Simulation summary

## ordered Cs0.75Na0.25Pb in No. 63, (010) surface, Cs-terminated, with 2 Pb beneath
r²SCAN results
computed surface band gap: 0.77 eV

## NbCrO4 in No. 12, (110) surface, O-terminated, with O and Cr beneath
r2SCAN+U results
computed surface band gap: 2.26 eV

## KAlH4P4O14 in P-1, (-122) surface, ending in H (out of HPO) over HO2 (out of HPO6), HPO, PO4 (out of HPO6), KAl, HPO6, PO (out of HPO) and HPO
r2SCAN+rVV10 results
computed surface band gap: 6.24 eV

## Sr5Sb3F in No. 140, (101) surface, terminated by half a layer of Sr, with Sb beneath
r2SCAN+rVV10 results
computed surface band gap: 0.65 eV

## PdSe2O5 in No. 15, (110) surface, SeO-terminated, with 2 O beneath
r2SCAN+rVV10 results
computed surface band gap: 1.24 eV

## Cs2Al2O(PO4)2 in P-1, (001) surface, ending in O over Cs
r²SCAN results
computed surface band gap: 5.37 eV